Calculated properties

- Li2AgNbO4 (P-6m2): PBE unit cell volume (Z = 1) 106.9 Å³, volume per atom 13.36 Å³
- PbFe2O(BO3)2 (R32): r2SCAN+U unit cell volume (hexagonal axes, Z = 3) 553.3 Å³